YFeSi (Pnma, orthorhombic) was studied in r2SCAN, where its E_above_hull equals 79 meV atom⁻¹, its E_coh per atom equals 5.01 eV atom⁻¹, its density of states at the Fermi level equals 0.39 per eV per atom, its Sommerfeld parameter γ from the bare DOS at EF equals 2.76 mJ/(mol K²) and its density ρ equals 5.31 g/cm³.
CoPTe (Pmn2₁, orthorhombic) was studied in r2SCAN, where its E_above_hull equals 103 meV atom⁻¹, its E_coh per atom equals 3.70 eV atom⁻¹, its density of states at the Fermi level equals 0.10 per eV per atom, its Sommerfeld parameter γ from the bare DOS at EF equals 0.69 mJ/(mol K²), its density ρ equals 7.06 g/cm³ and its ΔEf with SOC equals -0.235 eV atom⁻¹.
In₄SnTe₅ (I4/mmm, tetragonal) was studied in r²SCAN+rVV10, where its E_above_hull equals 47 meV atom⁻¹, its E_coh per atom equals 3.02 eV atom⁻¹, its density of states at the Fermi level equals 0.50 per eV per atom, its Sommerfeld parameter γ from the bare DOS at EF equals 11.7 mJ/(mol K²), its density ρ equals 6.71 g/cm³ and its ΔEf with SOC equals -0.354 eV atom⁻¹.
Cr₂MnCo (P4mm, tetragonal) was studied in r2SCAN, where its E_above_hull equals 93 meV atom⁻¹, its E_coh per atom equals 3.73 eV atom⁻¹, its density of states at the Fermi level equals 0.38 per eV per atom, its Sommerfeld parameter γ from the bare DOS at EF equals 3.60 mJ/(mol K²) and its density ρ equals 7.29 g/cm³.
Y₂CuIn₃ (Cm, monoclinic) was studied in r2SCAN, where its E_above_hull equals 33 meV atom⁻¹, its E_coh per atom equals 3.74 eV atom⁻¹, its density of states at the Fermi level equals 0.48 per eV per atom, its Sommerfeld parameter γ from the bare DOS at EF equals 6.72 mJ/(mol K²) and its density ρ equals 6.91 g/cm³.
ZrV₃Se₈ (R3̄m, rhombohedral) was studied in PBEsol+DMFT, where its electronic heat capacity coefficient equals 53.40 mJ/(mol K²).
Within r2SCAN, AgCu₃F₆ (C2/m, monoclinic) is found to have an E_above_hull of 73 meV atom⁻¹, an E_coh per atom of 3.56 eV atom⁻¹, a density of states at the Fermi level of 0.50 per eV per atom, a Sommerfeld parameter γ from the bare DOS at EF of 11.8 mJ/(mol K²) and a density ρ of 5.49 g/cm³.
Within r2SCAN, FeNi₆Pd (P6̄m2, hexagonal) is found to have an E_above_hull of 81 meV atom⁻¹, an E_coh per atom of 4.58 eV atom⁻¹, a density of states at the Fermi level of 1.26 per eV per atom, a Sommerfeld parameter γ from the bare DOS at EF of 23.84 mJ/(mol K²) and a density ρ of 9.43 g/cm³.